First-principles data

* SrMo(PO4)2 (C2/m): r2SCAN+U unit cell volume (Z = 2) 319.2 Å³
* monoclinic Al₂InLuO₆ (#8): MACE-MPA-0+D3(BJ) (machine-learned potential) unit cell volume 241.8 Å³, number of formula units Z 2
* tetragonal Mo₂SiV (#131): vdW-DF-cx unit cell volume (Z = 2) 111.1 Å³
* RhCu3Ga3 (P63/m): DFT-r2SCAN unit cell volume (14 atoms) 183.4 Å³
* Ni8SnAs2 (P-1): PET-OMat-S (machine-learned potential) unit cell volume 137.6 Å³, number of formula units Z 1
* Mg2LaZnP3 (P63/mmc): DFT-HSE06 unit cell volume 318.2 Å³, number of formula units Z 2
* orthorhombic O₈Si₃Sn (#71): r2SCAN+D3(BJ)-ATM unit cell volume 211.4 Å³, number of formula units Z 2
* monoclinic Mg₂S₃Zn (#9): r2SCAN+rVV10 unit cell volume 514.3 Å³, number of formula units Z 4